DFT results

| Crystal | Space group | System | Functional | Result |
|---|---|---|---|---|
| fibrous red phosphorus | - | C_P defect, crystallographic site 2i, (x, y, z) = (0.04, 0.1, 0.35) | r2SCAN+rVV10 with HSE06 band edges | emission linewidth at 300 K for electron capture by the 0 charge state 0.32 eV |
| monoclinic MgBi2 | C2/m, #12 | - | r2SCAN+rVV10 | cell volume per atom 29.4 Å³/atom |
| rhombohedral CaGeIn4Se8 | R3m, #160 | - | AM05 | density of states within about 0.4 eV of the Fermi energy 0.149 states/eV per atom |
| RhZr3S6 | R-3 | - | DFT (r2SCAN) | ω_p 1.48 eV; rms band velocity at the Fermi level 2.41 ×10⁵ m/s; bulk resistivity × electron mean free path 59.0 ×10⁻¹⁶ Ω m²; lowest Drude plasma frequency 1.26 eV; largest principal value of ω_p 1.58 eV; resistivity–mean free path product along the best axis 51.6 ×10⁻¹⁶ Ω m² |